{"formula": "cubic potassium ytterbium copper chloride (K₂YbCuCl₆)", "sg": "Fm3̄m, no. 225", "xc": "r²SCAN+rVV10", "E above hull [meV atom⁻¹]": 31, "cohesion energy [eV/atom]": 3.64, "electronic DOS g(E_F) [per eV per atom]": 0.51, "bare Sommerfeld coefficient [mJ/(mol K²)]": 11.9, "calculated density [g/cc]": 3.41, "heat of formation with spin-orbit effects included [eV/atom]": -2.042}